Simulation summary

compound	space group	system	functional	remark	result
orthorhombic Fr2RbCoF6	Immm	-	r2SCAN+U	-	VB1–VB2 splitting in the spin channel of the VBM 0.07 eV
a-O62.5Al25Hf12.5	-	Ca_i defect	HSE06	this method missed its lab check; a learned potential made the glass; only 2 of 6 sites gave a value	σ[ε_vert(0→+1) − E_VBM] over sites 0.60 eV